DFT results

With HSEsol, we obtain for TlCaI3 [R3c] a unit cell volume (hexagonal axes) of 1266 Å³ and a number of atoms in the cell of 30. With DFT-PBEsol, we obtain for SnSi7 [Cm] a unit cell volume of 345.3 Å³, a number of formula units Z of 2 and a volume per atom of 21.58 Å³. Calculations on Sc6Sn2SiTe3 [C2/m, no. 12] with HSEsol+SOC yield a unit cell volume of 576.6 Å³, a number of atoms in the cell of 24 and a volume per atom of 24.03 Å³. With rev-vdW-DF2, we obtain for InB2N3 [R-3c, no. 167] a unit cell volume (hexagonal axes) of 399.0 Å³ and a number of formula units Z of 6. Calculations on Y31HfAg32 [Im-3m, no. 229] with DFT-r2SCAN yield a unit cell volume of 3030 Å³, a number of formula units Z of 2 and a volume per atom of 23.67 Å³. Calculations on Ir2CuAl [Fm-3m] with DFT-r2SCAN yield a unit cell volume (16 atoms) of 210.6 Å³. Calculations on Fe3Co2Pd [P4/mmm] with DFT-PBEsol yield a unit cell volume (Z = 1) of 70.42 Å³ and a volume per atom of 11.74 Å³. Calculations on Co2PdZn8 [Immm] with DFT-r2SCAN yield a unit cell volume of 298.5 Å³ and a number of atoms in the cell of 22. Calculations on RbNaS [P4/nmm, no. 129] with r2SCAN+rVV10 yield a unit cell volume of 163.3 Å³, a number of atoms in the cell of 6 and a volume per atom of 27.21 Å³. Calculations on Sr2FeZnO6 [Fm-3m, no. 225] with MACE-MPA-0 (machine-learned potential) yield a unit cell volume (Z = 4) of 484.3 Å³ and a volume per atom of 12.11 Å³. Calculations on strontium peroxide [I4/mmm, no. 139] with PET-MAD (a learned potential that was trained on r2SCAN), at its own relaxed structure and not DFT's yield a unit cell volume (Z = 2) of 83.82 Å³. With DFT-PBE, we obtain for ScGa2AlN4 [Cm] a unit cell volume (48 atoms) of 478.5 Å³.